| compound | space group | functional | undoped Seebeck coefficient with scattering by density of states (900 K) [μV/K] |
|---|---|---|---|
| Cu2InAlSe2S2 | #1 | HSE06 + spin-orbit coupling | -944 |